DFT results

Formula  Symmetry  System  Method  Remark  Result
orthorhombic Nb2Ti  Cmcm, no. 63  (100) in-plane biaxial strain of +2%  mBEEF  -  electronic density of states near the Fermi level (within about 0.2 eV) 1.508 states/eV per atom
NiRh2Ti3  P-3m1  on the lattice of NiRh2Al3  optB88-vdW  -  electronic density of states near the Fermi level (within about 0.2 eV) 1.106 states/eV per atom
tetragonal V3HfP2  I4mm, no. 107  (110) in-plane biaxial strain of +1.5%  MS-B86bl  -  electronic density of states near the Fermi level (within about 0.2 eV) 0.736 states/eV per atom; E(ε) − E(0) 8.216 meV per atom; average in-plane stress (σxx + σyy)/2 (tensile > 0) 6.303 GPa
D022 Al3Nb  I4/mmm, no. 139  -  MGGAC  -  electronic density of states near the Fermi level (within about 0.2 eV) 0.148 states/eV per atom
tetragonal Cu2AgMg (100) surface  I-4m2, no. 119  thickness t = 9.6 Å  HSE06  -  electronic density of states near the Fermi level (within about 0.2 eV) 0.322 states/eV per atom
tetragonal CoMgGe  P4/nmm, no. 129  (001) in-plane biaxial strain of +1.5%  optPBE-vdW  -  electronic density of states near the Fermi level (within about 0.2 eV) 0.750 states/eV per atom; E(ε) − E(0) 3.359 meV per atom; average in-plane stress (σxx + σyy)/2 (tensile > 0) 2.139 GPa
TiNb2TaC4  Pmm2  -  r²SCAN  -  electronic density of states near the Fermi level (within about 0.2 eV) 0.331 states/eV per atom
In4NP2Sb  Pm  -  HSE06  -  electronic density of states near the Fermi level (within about 0.2 eV) 0.095 states/eV per atom
hexagonal AlAu2  P63/mmc, no. 194  -  r²SCAN  -  electronic density of states near the Fermi level (within about 0.2 eV) 0.220 states/eV per atom
AuAg2In4  C2/m  -  HSE06  -  electronic density of states near the Fermi level (within about 0.2 eV) 0.335 states/eV per atom
rhombohedral Pb2RuLiO6  R3, no. 146  -  MS-B86bl  -  electronic density of states near the Fermi level (within about 0.2 eV) 0.220 states/eV per atom; spin polarization near the Fermi level -5.19 %; max. atomic spin moment ms 1.248 μB
AlB2-type MoB2  -  -  WC  -  electronic density of states near the Fermi level (within about 0.2 eV) 0.492 states/eV per atom; mean Fermi speed 6.385 10⁵ m/s
Mn2OsSi  Pmmm  -  r²SCAN  doubtful  electronic density of states near the Fermi level (within about 0.2 eV) 0.392 states/eV per atom; mean Fermi speed 3.198 10⁵ m/s; spin polarization near the Fermi level 97.65 %; max. atomic spin moment ms 3.355 μB
Hf2CSb  R-3m  on the lattice of Ti2CSb  HSE06  -  electronic density of states near the Fermi level (within about 0.2 eV) 0.403 states/eV per atom; mean Fermi speed 6.420 10⁵ m/s
trigonal Ga2Al2N3As  P3m1, no. 156  -  vdW-DF-cx  -  electronic density of states near the Fermi level (within about 0.2 eV) 0.109 states/eV per atom
orthorhombic AlInScLi  Pmmm, no. 47  -  SCAN+rVV10  -  electronic density of states near the Fermi level (within about 0.2 eV) 0.364 states/eV per atom; mean Fermi speed 6.551 10⁵ m/s
rhombohedral TaS2  R-3m, no. 166  uniaxial strain ∥ [11-20]: -1%  LDA  -  electronic density of states near the Fermi level (within about 0.2 eV) 0.465 states/eV per atom; mean Fermi speed 5.542 10⁵ m/s; E(ε) − E(0) 1.099 meV per atom; uniaxial stress (+ tensile, − compressive) -1.781 GPa
monoclinic AuAgPt2  P2/m, no. 10  (001) in-plane biaxial strain of +2%  PBEsol  -  electronic density of states near the Fermi level (within about 0.2 eV) 0.576 states/eV per atom; mean Fermi speed 5.377 10⁵ m/s; average in-plane stress (σxx + σyy)/2 (tensile > 0) 6.059 GPa
orthorhombic Al4CuCo3  Pmmm, no. 47  -  vdW-DF-cx  -  electronic density of states near the Fermi level (within about 0.2 eV) 0.612 states/eV per atom; spin polarization near the Fermi level 7.47 %; max. atomic spin moment ms 0.206 μB
hexagonal CuCaAs (11-20) surface  P-6m2, no. 187  thickness t = 6.1 Å  r²SCAN  -  electronic density of states near the Fermi level (within about 0.2 eV) 0.116 states/eV per atom
tetragonal NiIrY2B2N2  P-4m2, no. 115  -  TPSS  -  electronic density of states near the Fermi level (within about 0.2 eV) 0.315 states/eV per atom
orthorhombic Cu2Au3Pd3 (100) surface  Immm, no. 71  thickness t = 5.9 Å  rev-vdW-DF2  -  electronic density of states near the Fermi level (within about 0.2 eV) 0.662 states/eV per atom
hexagonal Al4MgSr  P6/mmm, no. 191  uniaxial strain ∥ [11-20]: +1%  rVV10  -  electronic density of states near the Fermi level (within about 0.2 eV) 0.518 states/eV per atom
tetragonal GaAl2Zr  P4/mmm, no. 123  with the lattice vectors of ZrZn2Ga  optB86b-vdW  -  electronic density of states near the Fermi level (within about 0.2 eV) 0.445 states/eV per atom; mean Fermi speed 7.195 10⁵ m/s